the study of doping limits (r2SCAN+rVV10, against HSE06's band edges) predicts that BaCu$_2$Te$_2$ (space group Pnma) has an E$_C$ − E$_F$ at the n-type doping limit of 1.05 eV and a Fermi-level limit for hole doping, measured upward from the top of the valence band of -0.66 eV.
the study of doping limits (r2SCAN, against HSE06's band edges) predicts that In2SiO5 (space group P-1) has an E$_C$ − E$_F$ at the n-type doping limit of -0.85 eV and a Fermi-level limit for hole doping, measured upward from the top of the valence band of 1.26 eV.
the study of doping limits (r2SCAN, against HSE06's band edges) predicts that Zn$_3$P$_2$S$_8$ (space group P-4n2) has an E$_C$ − E$_F$ at the n-type doping limit of 1.67 eV, a Fermi-level limit for hole doping, measured upward from the top of the valence band of 0.64 eV and a higher of the two doping limits, each measured into the gap from its band edge of 1.67 eV.
the study of doping limits (r2SCAN, against HSE06's band edges) gives Cu$_2$ZnGeTe$_2$S$_2$ (space group C2) an E$_C$ − E$_F$ at the n-type doping limit of 0.63 eV, a Fermi-level limit for hole doping, measured upward from the top of the valence band of -0.07 eV and a higher of the two doping limits, each measured into the gap from its band edge of 0.63 eV.